We ran DFT (r2SCAN) on Sc4GeTe3 in I4/mmm and found that its permittivity at 633 nm (ε1) is 6.4 and its permittivity at 633 nm (ε2) is 9.4.
When Y4Ir2In5 in P2/m is calculated with DFT (r2SCAN), the permittivity at 633 nm (ε1) is -7.3 and the permittivity at 633 nm (ε2) is 15.
We ran DFT (r2SCAN) on CaNiAs2 in Cmcm and found that its permittivity at 633 nm (ε1) is -1.8 and its permittivity at 633 nm (ε2) is 11.
We ran DFT (r2SCAN) on MgCuGe in P4/nmm and found that its permittivity at 633 nm (ε1) is -2.7 and its permittivity at 633 nm (ε2) is 6.6.
We ran DFT (r2SCAN) on Ca2PdCu3Ga4 in P-4m2 and found that its permittivity at 633 nm (ε1) is -17 and its permittivity at 633 nm (ε2) is 14.
We ran DFT (r2SCAN) on Zr2Zn16Ga in R3m and found that its permittivity at 633 nm (ε1) is 7.1 and its permittivity at 633 nm (ε2) is 28.
We ran DFT (r2SCAN) on Ti5MoRh4 in P4/mmm and found that its permittivity at 633 nm (ε1) is 0.81 and its permittivity at 633 nm (ε2) is 22.
When ScCu3 in Pm-3n is calculated with DFT (r2SCAN), the permittivity at 633 nm (ε1) is 3.3 and the permittivity at 633 nm (ε2) is 48.